AgAs2 (space group Pca2_1)
functional: hybrid DFT (HSE06)
magnetic moment: 0.00 μB per formula unit

Li4CaCdO4 (space group P-3m1)
functional: r2SCAN+rVV10
total spin moment: 0.00 μB/formula unit

NaBaGaS3 (space group Pnma)
functional: hybrid DFT (HSE06)
net moment: 0.00 μB/formula unit

ZrW2O7 (space group P2_1)
functional: r2SCAN+rVV10
total spin moment: 0.00 μB/formula unit

TaReOs (space group I4mm)
functional: DFT (r2SCAN)
magnetic moment: 0.00 μB per formula unit

RbMnCl4 (space group Pm)
functional: DFT-PBE
total spin moment: 4.00 μB per formula unit

BaBeAs2 (space group P21/m)
functional: DFT-PBE
total spin moment per formula unit: 0.00 μB

MnPt2Ni9 (space group P4/mmm)
functional: DFT-PBEsol
remark: another spin order may be lower
total spin moment per formula unit: 9.86 μB

Ru3Co5 (space group Pmm2)
functional: DFT-PBE
remark: another spin order may be lower
total magnetic moment: 6.07 μB per formula unit

HgP4 (space group P2/m)
functional: r2SCAN+rVV10
net magnetic moment: 0.00 μB per formula unit

CoPt2RuSi4 (space group Pm)
functional: SCAN
total magnetic moment: 0.27 μB/formula unit

Cr2O3 (space group P6322)
functional: r2SCAN+U
total magnetic moment: 0.00 μB per formula unit

CaRh2Si2 (space group I4/mmm)
functional: DFT (r2SCAN)
total spin moment per formula unit: 0.00 μB

Ba5Au2O8 (space group I4/mmm)
functional: DFT (r2SCAN)
total spin moment: 0.00 μB/formula unit

Nb3VAs4Te4 (space group C2)
functional: DFT (r2SCAN)
remark: another spin order may be lower
magnetic moment: 2.02 μB per formula unit

TlNaNiF4 (space group I4mm)
functional: DFT (r2SCAN)
remark: another spin order may be lower
total spin moment: 2.00 μB/formula unit

RhO2H (space group P2_12_12_1)
functional: DFT (r2SCAN)
net moment: 0.00 μB per formula unit

FePdNi (space group P-6m2)
functional: mBEEF
remark: another spin order may be lower
net moment per formula unit: 3.99 μB

LiSb(BF4)F3 (space group Pmn2_1)
functional: DFT-PBE
net magnetic moment: 0.00 μB per formula unit

MoH (space group P6_3/mmc)
functional: DFT (r2SCAN)
net moment: 0.00 μB/formula unit

Tc3Co3BP2 (space group P-62m)
functional: DFT-PBE
magnetic moment per formula unit: 0.00 μB

Ca2CoPt3 (space group R-3m)
functional: r2SCAN+SOC
remark: not the ground state
magnetic moment: 1.90 μB per formula unit

LaGd15Cu16O48 (space group R32)
functional: r2SCAN+U
remark: the magnetic order is undecided
total spin moment per formula unit: 7.00 μB

C15 HfV2
functional: DFT (LDA)
magnetic moment: 0.00 μB per formula unit

Rh2OS2 (space group Ibca)
functional: r2SCAN+rVV10
net moment: 0.00 μB/formula unit

B2 LuAu (space group Pm-3m)
functional: DFT (r2SCAN)
magnetic moment: 0.00 μB/formula unit

YGa3N4 (space group P3m1)
functional: DFT (r2SCAN)
total spin moment: 0.00 μB/formula unit

Ti3N (space group R-3c)
functional: DFT (r2SCAN)
magnetic moment per formula unit: 0.00 μB

RbCoPBr (space group Cc)
functional: revPBE
remark: another spin order may be lower
magnetic moment per formula unit: 2.01 μB

BaCuGa (space group P63/mmc)
functional: DFT (r2SCAN)
remark: the magnetic order is undecided
net magnetic moment per formula unit: 0.00 μB

SrFeB (space group P4/nmm)
functional: HSEsol
remark: other calculations of this phase find no net moment
net moment per formula unit: 1.28 μB

CrBiTe2 (space group R-3m)
functional: r2SCAN+rVV10
net moment per formula unit: 0.00 μB